Calculations on Rb2CrAgH6 (P-3m1, #164) with r2SCAN yield a largest atomic magnetic moment of 2.13 Bohr magnetons, a μ_0M of 0.00 T and an energetic preference for ferromagnetism over the lowest-lying alternative ordering of -1 meV per magnetic atom.